Computed values

GaAl₂CuLa (Fmm2, orthorhombic)
functional: MACE-MPA-0 (machine-learned potential)
cell volume (Z = 4): 391.2 Å³